Simulation summary

| crystal | symmetry | functional | calculated minimum direct energy gap [eV] | m<sub>h</sub>* (harmonic average over directions) [m₀] | polycrystalline shear modulus in the Voigt-Reuss-Hill approximation [GPa] | polycrystalline Young's modulus (Hill) [GPa] | elastic stiffness coefficient c<sub>11</sub> [GPa] | elastic stiffness coefficient c<sub>12</sub> [GPa] |
|---|---|---|---|---|---|---|---|---|
| Ag3SO4F | P-43m | HISS | 4.761 | 1.211 | 8.91 | 25.54 | 72.53 | 60.12 |